Formula, Symmetry, Case, Theory, Remark, Result
tetragonal Rb3ZrF8, "I-42m, no. 121", -, DFT (r2SCAN), -, mean field temperature 267 K; Curie Weiss temperature 267 K; magnon bandwidth 1090 meV
BiIn2IrO8, Cmmm, -, DFT (r2SCAN), -, gap slope with pressure 0.7 meV/GPa; computed gap slope with log volume -0.12 eV; computed least direct gap slope with log volume -0.18 eV; log moment slope with log volume 0.29; hydrostatic bulk modulus 165 GPa
monoclinic thallium tetrafluoroaluminate, "C2/c, no. 15", p-type carriers, HSE06 + spin-orbit coupling, "The holes are so heavy that they may hop rather than move in bands, which the calculation assumes", Seebeck coefficient at 300 K (doping 1e+18 per cm³) 801 μV/K; Seebeck coefficient at 300 K (doping 1e+19 per cm³) 603 μV/K; Seebeck coefficient at 300 K (doping 1e+20 per cm³) 405 μV/K; Seebeck coefficient at 300 K (doping 1e+21 per cm³) 209 μV/K
maricite-type sodium iron(II) phosphate, -, -, r2SCAN+U, -, "electrons per atom (filled shells, Fe 3d) 6.2; band centre from the valence band top (filled shells, Fe 3d) -3.25 eV; electrons per atom (filled shells, P 3p) 1.1; band centre from the valence band top (filled shells, P 3p) -6.61 eV; electrons per atom (filled shells, O 2p) 5.1; band centre from the valence band top (filled shells, O 2p) -4.37 eV"
Zn3GeSb4, I-42m, "neutral Ge-on-Zn antisite (site 1 of 2), 32-atom cell, from the pure elements", r2SCAN+SOC, doubtful: it includes the strain energy of another functional's geometry, formation energy -0.36 eV
tetragonal Ni3AgAl4, "P4/mmm, no. 123", "(110) surface plane, 4.1 Å film", DFT (r2SCAN), doubtful, density of states within about 0.2 eV of the Fermi level 0.439 states/eV per atom
orthorhombic SrCaPd2Sn4, "Amm2, no. 38", -, DFT (r2SCAN), -, shear modulus 24.6 GPa; Young's modulus 64.7 GPa; Poisson ratio 0.32; density 6.97 g/cm³; hydrostatic bulk modulus 55.5 GPa; universal anisotropy index 1.3
hexagonal CrV2MoN5, "P6_3mc, no. 186", -, DFT (r2SCAN), -, largest atomic moment 1.37 μB; magnetisation 0.00 T; size of the spin polarisation at Fermi level 0.00 %; lead of parallel spins over the best other order -65.2 meV per magnetic atom